First-principles data

compound	space group	method	remark	result
Ti₈P₉	P6₃/mmc, #194	r²SCAN	-	magnetic moment 0.00 μB per formula unit
Cs3C14	C2/m	r2SCAN+rVV10	-	magnetic moment 0.00 μB/formula unit
AlZn₂Mn₃	Cmmm, #65	LDA	another spin order may be lower	magnetic moment per formula unit 8.01 μB
RhPtMnHf	F-43m, #216	SCAN	another spin order may be lower	total magnetic moment 4.99 μB per formula unit